Computed values

At the r2SCAN level, V2Ru3Ge (Cmmm) shows a shear modulus of 122 GPa, a Young's modulus of 315 GPa, a Poisson ratio of 0.29, a density of 9.85 g/cm³, a hydrostatic bulk modulus of 254 GPa and a universal anisotropy index of 0.06. According to r2SCAN, triclinic Nb8O3(PO4)(P2O7)7 (#1) has a shear modulus of 38.4 GPa, a Young's modulus of 90.6 GPa, a Poisson ratio of 0.18, a density of 3.26 g/cm³, a hydrostatic bulk modulus of 46.6 GPa and a universal anisotropy index of 0.62.